[r2SCAN+U+rVV10] Rb2LiNiCl6 in P-3m1: imaginary dielectric function ε2 (interband only) at 3 eV = 0.88, imaginary dielectric function ε2 (interband only) at 5 eV = 0.46
[r2SCAN+rVV10] Y₄SiTe₂Se in P2/m, no. 10: imaginary dielectric function ε2 (interband only) at 0.5 eV = 16, imaginary dielectric function ε2 (interband only) at 0.75 eV = 6.2, imaginary dielectric function ε2 (interband only) at 1 eV = 4.2, imaginary dielectric function ε2 (interband only) at 1.25 eV = 7.1, imaginary dielectric function ε2 (interband only) at 1.5 eV = 6.8, imaginary dielectric function ε2 (interband only) at 2 eV = 7.9
[r2SCAN+rVV10] LaTe in P63/mmc: imaginary dielectric function ε2 (interband only) at 0.5 eV = 30, imaginary dielectric function ε2 (interband only) at 0.75 eV = 22, imaginary dielectric function ε2 (interband only) at 1 eV = 15, imaginary dielectric function ε2 (interband only) at 1.25 eV = 10, imaginary dielectric function ε2 (interband only) at 1.5 eV = 4.0, imaginary dielectric function ε2 (interband only) at 2 eV = 2.7
[DFT-r2SCAN] Cr₂GeS₄ in Fd-3m, no. 227: imaginary dielectric function ε2 (interband only) at 0.5 eV = 8.1, imaginary dielectric function ε2 (interband only) at 0.75 eV = 4.8, imaginary dielectric function ε2 (interband only) at 1 eV = 12, imaginary dielectric function ε2 (interband only) at 1.25 eV = 12, imaginary dielectric function ε2 (interband only) at 1.5 eV = 6.8, imaginary dielectric function ε2 (interband only) at 2 eV = 5.8
[DFT-r2SCAN] Ca₂Cu₄SnAs₃ in P-4m2, no. 115: imaginary dielectric function ε2 (interband only) at 3 eV = 14, imaginary dielectric function ε2 (interband only) at 5 eV = 6.6
[DFT-r2SCAN] SrAu₃Sc₄O₁₂ in Im-3, no. 204: imaginary dielectric function ε2 (interband only) at 3 eV = 2.4, imaginary dielectric function ε2 (interband only) at 5 eV = 7.3
[DFT-r2SCAN] Er₆Zn₂₃Ge in Fm-3m, no. 225: imaginary dielectric function ε2 (interband only) at 3 eV = 18, imaginary dielectric function ε2 (interband only) at 5 eV = 6.2
[DFT-r2SCAN] Nb₂Rh₆B in Fm-3m, no. 225: imaginary dielectric function ε2 (interband only) at 3 eV = 41, imaginary dielectric function ε2 (interband only) at 5 eV = 7.9